First-principles data

Q: What does r²SCAN give for TiZrN2 [C2/m] (+1.6% uniaxial strain along [010], other dimensions held)?
A: The average nearest-neighbour interatomic distance is 2.182 angstrom, the minimum distance from Zr to its nearest neighbors is 2.220 angstrom and the longest Zr–X distance (X = first-shell neighbor) is 2.306 angstrom.

Task: estimate the r²SCAN result for Al4N2AsSb [P-4m2].
Answer: enthalpy of formation -0.57 eV atom⁻¹

Q: What does r2SCAN+rVV10 give for Fm-3m Au(100) on Pm-3m MgAg(100)?
A: The work of separation W_sep is 2.59 J m⁻², the shortest interatomic distance across the interface is 2.61 angstrom and the Φ(Au) − Φ(MgAg) is 1.70 eV.

Q: What does TPSS give for Zr2MoAu [P4/mmm]?
A: The atomic volume is 19.1 Å³/atom.

Task: estimate the r2SCAN+rVV10 result for rock-salt MgO(100) on a kesterite Cu2ZnGeTe4(001) substrate.
Answer: work of separation W_sep 0.608 J m⁻², shortest interatomic distance across the interface 1.89 angstrom and interface dipole -1.64 eV

Task: estimate the r²SCAN result for YAm6O12 [R-3].
Answer: μ_Am 5.04 μB

Task: estimate the r2SCAN+rVV10 with HSE06 band edges result for a tetragonal NiF2(100)/tetragonal Ca4Sb2O(001) junction.
Answer: VBO (NiF2 − Ca4Sb2O) -3.55 eV and CBO (NiF2 − Ca4Sb2O) 1.07 eV

Q: What does MACE-MPA-0+D3(BJ) (machine-learned potential) give for In2AlBAs4 [Amm2] (+0.75% biaxial strain in the (001) plane)?
A: The atomic volume is 23.3 Å³/atom.